DFT results

Al1 Fe1 Ga1 (I4mm, No. 107), P = 8 GPa
functional: PBE0
volume: 11.9 Å³ per atom

rhodium sesquioxide(II), fluorine on the oxygen site (FO), Wyckoff position 4c at (0, 0.55, 0.25), growth conditions giving the defect its lowest formation energy
functional: r²SCAN with HSE06 band edges
formation energy with Fermi level in mid gap: 1.03 eV

K8 Nb5 O24 Os3 (I4/mmm, No. 139)
functional: r2SCAN meta-GGA
density: 5.81 g/cm³
energy above competing phases: 4 meV/atom
cohesive energy: 5.57 eV/atom

C1 Mn6 N2 (P-31m, No. 162), P = 10 GPa
functional: DFT (PBEsol)
change in volume: -3.728 %

As6 Ca3 Hf2 Ti1 (C2/m, No. 12)
functional: r2SCAN meta-GGA
quadrupole coupling size (Ti): 7.52 MHz
highest NQR line (Ti): 1.61 MHz

Ag1 Ni4 Sb1 (C2/m, No. 12)
functional: r2SCAN meta-GGA
lowest optical phonon at the zone centre (negative if imaginary): 40.27 cm⁻¹

Pnma PtSi(011) on R-3m RbLaS2(10-14)
functional: r²SCAN+rVV10
shortest distance across: 2.18 Å
interface dipole: 2.46 eV

Al1 Au4 Cu2 Y1 (R-3m, No. 166)
functional: r2SCAN meta-GGA
interband ε2 (0.5 eV): 90
interband ε2 (0.75 eV): 68
interband ε2 (1 eV): 40
interband ε2 (1.25 eV): 31
interband ε2 (1.5 eV): 21
interband ε2 (2 eV): 10

Pt1 Zn5 Zr6 (Immm, No. 71)
functional: r2SCAN meta-GGA
resistivity times mean free path along worst axis: 33.0 ×10⁻¹⁶ Ω m²
spin polarisation of current: 8 %

O3 Sb1 Y3 (C2/m, No. 12), evaluated at temperature T = 300 K
functional: r2SCAN meta-GGA
cubic forces at classical thermal displacements percent of harmonic: 16
four phonon percent of heat carrying phonons scattering: 14
tunnelling percent of conductivity: 13

Fe2CoPt8 (C2/m)
functional: DFT (PBEsol)
net moment: 0.92 μB per atom

CsCuCdS2 (Cmme)
functional: r²SCAN+rVV10
quadrupole coupling size (S): 3.14 MHz
highest NQR line (S): 1.62 MHz

FeVO4 (Cmcm), gap: HSE06, wavelength: 193, thickness: 500
functional: an independent-particle absorption spectrum (r²SCAN+U, shifted to HSE06's gap)
computed height of the onset of absorption above the band gap: 0.21 eV
refractive index at 193 nm: 2.16
birefringence at 193 nm: 0.367

Ag1 Ca1 Sb1 (Pnma, No. 62), positive charge carriers (holes)
functional: HSE06 + spin-orbit coupling
highest power factor over relaxation time (with a coefficient of at least 100 microvolt per K, 600 K): 5.1 ×10¹⁰ W/(m K² s)
highest power factor over relaxation time (with a coefficient of at least 100 microvolt per K, 900 K): 12 ×10¹⁰ W/(m K² s)

Ir2 Ni1 Rh2 (Immm, No. 71)
functional: r2SCAN meta-GGA
electrons per atom (filled shells, Ni 3d): 8.8
band centre from the Fermi level (filled shells, Ni 3d): -2.03 eV
electrons per atom (filled shells, Rh 4d): 8.2
band centre from the Fermi level (filled shells, Rh 4d): -3.31 eV
electrons per atom (filled shells, Ir 5d): 7.8
band centre from the Fermi level (filled shells, Ir 5d): -3.77 eV

As4 Mg1 O8 (P-1, No. 2)
functional: r²SCAN+D3(BJ)
remark: doubtful: it relaxed to a cell whose proportions differ from the given one's by over 8%
volume: 13.6 Å³ per atom

double perovskite barium magnesium tungstate (Fm-3m, No. 225)
functional: DFT (PBE)
highest phonon at Γ with LO-TO splitting: 778 cm⁻¹

R3m MoS2(0001) on P63/mmc Na3P(0001)
functional: r²SCAN+rVV10 with HSE06 band edges
valence offset (film less substrate): -0.71 eV
conduction offset (film less substrate): -0.46 eV

RbNa2VO4 (I-42m)
functional: r2SCAN meta-GGA
electrons per atom (filled shells, Rb 4p): 6.0
band centre from the valence band top (filled shells, Rb 4p): -8.70 eV
electrons per atom (filled shells, V 3d): 3.0
band centre from the valence band top (filled shells, V 3d): -2.42 eV
electrons per atom (filled shells, O 2p): 5.0
band centre from the valence band top (filled shells, O 2p): -1.34 eV

Ag15 Au1 B16 O32 (P1, No. 1)
functional: r²SCANh
density: 4.48 g/cm³

Bi3 Sc3 Zr2 (P63/mcm, No. 193)
functional: r2SCAN meta-GGA
mean Bader basin volume (Sc): 15.4 Å³
mean Bader basin volume (Zr): 18.5 Å³
mean Bader basin volume (Bi): 37.0 Å³

Ag1 Hf2 Pt9 (P4/mmm, No. 123)
functional: r2SCAN meta-GGA
interband ε2 (3 eV): 16
interband ε2 (5 eV): 9.7

Hg2BeTe3 (Cmc21)
functional: G0W0 from r²SCAN
computed excess of the least direct gap over the band gap by G0W0, before the exciton: 0.00 eV

Pm-3m Ca3BiN(110) on P21/c La2SiO5(100)
functional: r²SCAN+rVV10
work of separation: 0.96 J/m²
shortest distance across: 2.27 Å
interface dipole: 0.32 eV

Bi1 Rh2 Te2 (P63/mmc, No. 194)
functional: r²SCAN+rVV10
interband ε2 (3 eV): 11
interband ε2 (5 eV): 4.8

Na4AgI5 (R-3m)
functional: DFT (PBEsol)
energy of formation: -1.18 eV per atom

Li1 Se2 Sn1 Tl1 (C2/m, No. 12)
functional: r²SCAN+rVV10
volume: 27.0 Å³ per atom

Al1 N8 Sc7 (Cmmm, No. 65)
functional: DSH
computed smallest direct gap: 1.388 eV

RbO4I (I41/a), (001) surface, 6.5 Å film
functional: BLYP
surface electron affinity: 4.47 eV

Ti4SbN2S (P-6m2), on the lattice of Ti4AsN2S
functional: HSE06 hybrid DFT
computed band gap: 0.00 eV

Al1 Cr2 Fe1 O6 (R3, No. 146)
functional: r²SCAN+U
shear modulus: 124 GPa
Young's modulus: 316 GPa

cesium praseodymium sulfate (CsPr(SO4)2) (Pnna, No. 52), evaluated at temperature T = 300 K
functional: r2SCAN meta-GGA
median free path (heat carriers): 8.9 nm
median speed (heat carriers): 1.6 km/s
median lifetime (heat carriers): 5.3 ps